DFT results

crystal, symmetry, functional, result
ordered In0.75Al0.25Sb0.5As0.5, P3m1, PET-MAD-S 1.6 (machine-learned potential), unit cell volume (8 atoms) 241.7 Å³
Al3P2As, Imm2, LDA, unit cell volume 250.7 Å³; number of atoms in the cell 12
YGa4N5, Cmc21, r2SCAN, unit cell volume 1922 Å³; number of atoms in the cell 160; volume per atom 12.01 Å³
La2SSeH2, P-3m1, PBEsol, unit cell volume 108.6 Å³; number of atoms in the cell 6; volume per atom 18.09 Å³